Task: estimate the r²SCAN result for AgMn4O8 (space group Cm).
Answer: K_0 153 GPa

Task: estimate the r²SCAN result for lanthanum tin nitride (La4Sn2N) (space group No. 139).
Answer: unscreened Drude plasma frequency ħω_p 2.27 eV, first (lowest) plasmon energy 11.59 eV, solar absorptance at zero transmittance 57 %, visible light transmittance of a 10 nm film 37 %, spectral extent of optical hyperbolicity 0.00 eV and ⟨ε_2^inter⟩ (800–2500 nm) 16

Task: estimate the r2SCAN+rVV10 result for a neutral missing Pb atom (V_Pb) (site 4 of 4) in Pb4SnSeTe4 (space group No. 107) (30-site supercell, all Δμ = 0 relative to the elemental phases) (remark: doubtful: it includes the strain energy of another functional's geometry).
Answer: energy of formation 2.12 eV

Task: estimate the rVV10 result for ordered HfS0.5Se0.5Te (space group No. 156).
Answer: elastic stiffness c33 39.61 GPa, elastic stiffness c44 10.54 GPa and isotropic Poisson ratio (VRH) 0.246

Q: What does r2SCAN+rVV10 give for thallium silver chromium sulfide (Tl2AgCrS4) (space group No. 15)?
A: The density of states at the Fermi level with spin-orbit coupling is 0.25 per eV per atom.

Q: What does r²SCAN give for the Mo 3d level in TaW14Mo intermetallic (space group No. 65) (reference: molybdenum, in space group 229)?
A: The core-level binding energy referenced to the Fermi level is 227.88 eV, the XPS binding energy shift is -0.02 eV, the initial-state term of the binding energy shift ΔE_B is -0.06 eV and the final-state contribution to the core-level shift is 0.05 eV.

Q: What does r²SCAN give for Tl2SeO4 (space group No. 19)?
A: The V_zz at the Se nucleus is 0.81 ×10²¹ V/m² and the (V_xx − V_yy)/V_zz at the Se site is 0.93.

Task: estimate the r2SCAN+rVV10 with HSE06 band edges result for the Pd(111)/LaInO3(100) interface.
Answer: Schottky barrier height for electrons 2.08 eV